Computed values

compound & space group & theory & remark & result \\
\hline
Ta$_{3}$ZrW$_{2}$ & P4/mmm, No. 123 & DFT (r2SCAN) & - & conventional cell volume (6 atoms) 108.0 Å³ \\
PbOsF$_{6}$ & R-3m, No. 166 & SevenNet-0 (machine-learned potential) & - & unit-cell volume (hexagonal axes, Z = 3) 348.2 Å³ \\
Nb$_{2}$BeBP & Pmm2, No. 25 & DFT (r2SCAN) & - & unit cell volume (Z = 1) 62.35 Å³ \\
AlGa2PO7 & Cm & SevenNet-0 (machine-learned potential) & - & volume of the conventional unit cell (Z = 2) 244.6 Å³; volume per atom 11.12 Å³ \\
GaAl$_{3}$O$_{6}$ & R3, No. 146 & PET-MAD-S 1.6 (machine-learned potential) & - & unit cell volume (hexagonal axes) 263.9 Å³; number of formula units Z 3; volume per atom 8.795 Å³ \\
magnesium gallium selenide & P-42m, No. 111 & r2SCAN+D3(BJ) & - & volume of the conventional unit cell 174.1 Å³; number of atoms in the cell 7; volume per atom 24.87 Å³ \\
CdSnS2 & P63mc & DFT (r2SCAN) & - & volume of the unit cell 213.2 Å³; number of atoms in the cell 8 \\
SrMg$_{2}$P$_{2}$O$_{8}$ & P-3, No. 147 & MACE-MPA-0 (machine-learned potential) & - & cell volume 192.1 Å³; number of atoms in the cell 13 \\
Cd$_{2}$Be$_{3}$S$_{5}$ & I-4m2, No. 119 & DFT (PBEsol) & - & unit-cell volume (Z = 2) 358.2 Å³ \\
KRbNaHoF$_{6}$ & P4/nmm, No. 129 & DFT (PBEsol) & - & unit cell volume (Z = 2) 354.1 Å³ \\
LiWCl$_{6}$ & R3, No. 146 & DFT (r2SCAN) & - & unit cell volume (hexagonal axes) 2403 Å³; number of atoms in the cell 96 \\
Sr$_{2}$Cu$_{3}$O$_{4}$Cl$_{2}$ & I4/mmm, No. 139 & r2SCAN+rVV10 & - & volume of the conventional unit cell (22 atoms) 369.6 Å³ \\
Ca$_{2}$In & Cmcm, No. 63 & r2SCAN+D3(BJ) & doubtful: the cell's symmetry or starting geometry may have kept it from a lower structure & volume of the unit cell 385.9 Å³; number of formula units Z 4 \\
Rh$_{2}$CuAl$_{3}$ & P3m1, No. 156 & hybrid DFT (HSE06) & - & conventional cell volume (6 atoms) 84.56 Å³ \\
Sr$_{2}$ZnCd$_{3}$Pb$_{2}$Si$_{2}$ & C2, No. 5 & SG4 & - & cell volume V (20 atoms) 495.2 Å³ \\
HfCoInAl$_{4}$ & P4/mmm, No. 123 & DFT (r2SCAN) & - & volume of the unit cell 116.8 Å³; number of formula units Z 1 \\